When BaAu₂ in P6/mmm is calculated with r2SCAN, the intensity reflection coefficient at 450 nm is 35 %, the intensity reflection coefficient at 550 nm is 48 %, the intensity reflection coefficient at 633 nm is 47 % and the intensity reflection coefficient at 650 nm is 46 %. We ran r2SCAN on Cu3Zn in P63/mmc and found that its intensity reflection coefficient at 450 nm is 63 %, its intensity reflection coefficient at 550 nm is 78 %, its intensity reflection coefficient at 633 nm is 85 % and its intensity reflection coefficient at 650 nm is 86 %. We ran r2SCAN on C11b HfPd₂ and found that its intensity reflection coefficient at 450 nm is 37 %, its intensity reflection coefficient at 550 nm is 37 %, its intensity reflection coefficient at 633 nm is 37 % and its intensity reflection coefficient at 650 nm is 38 %. We ran r2SCAN on LaAgGa6 in P4/mmm and found that its intensity reflection coefficient at 450 nm is 62 %, its intensity reflection coefficient at 550 nm is 58 %, its intensity reflection coefficient at 633 nm is 58 % and its intensity reflection coefficient at 650 nm is 59 %. We ran r2SCAN on CaIrAl₆ in P4/mmm and found that its intensity reflection coefficient at 450 nm is 51 %, its intensity reflection coefficient at 550 nm is 50 %, its intensity reflection coefficient at 633 nm is 44 % and its intensity reflection coefficient at 650 nm is 47 %. When LaPd2P in Cmcm is calculated with r2SCAN, the intensity reflection coefficient at 450 nm is 41 %, the intensity reflection coefficient at 550 nm is 39 %, the intensity reflection coefficient at 633 nm is 41 % and the intensity reflection coefficient at 650 nm is 43 %. We ran r2SCAN on D1a WNi₄ and found that its intensity reflection coefficient at 450 nm is 65 %, its intensity reflection coefficient at 550 nm is 63 %, its intensity reflection coefficient at 633 nm is 59 % and its intensity reflection coefficient at 650 nm is 59 %. We ran r2SCAN on La₃Mo₂N₆ in I4/mmm and found that its intensity reflection coefficient at 450 nm is 36 %, its intensity reflection coefficient at 550 nm is 23 %, its intensity reflection coefficient at 633 nm is 18 % and its intensity reflection coefficient at 650 nm is 18 %. When LaTiN₂ in Pmmn is calculated with r2SCAN, the intensity reflection coefficient at 450 nm is 21 %, the intensity reflection coefficient at 550 nm is 19 %, the intensity reflection coefficient at 633 nm is 40 % and the intensity reflection coefficient at 650 nm is 41 %. We ran r2SCAN on BaPd₂In₂ in I4/mmm and found that its intensity reflection coefficient at 450 nm is 27 %, its intensity reflection coefficient at 550 nm is 68 %, its intensity reflection coefficient at 633 nm is 74 % and its intensity reflection coefficient at 650 nm is 74 %. We ran r2SCAN on LaNiPdZn in R3m and found that its intensity reflection coefficient at 450 nm is 54 %, its intensity reflection coefficient at 550 nm is 59 %, its intensity reflection coefficient at 633 nm is 60 % and its intensity reflection coefficient at 650 nm is 59 %. We ran r2SCAN on Pa₂OsSi₂ in Immm and found that its intensity reflection coefficient at 450 nm is 51 %, its intensity reflection coefficient at 550 nm is 56 %, its intensity reflection coefficient at 633 nm is 59 % and its intensity reflection coefficient at 650 nm is 60 %.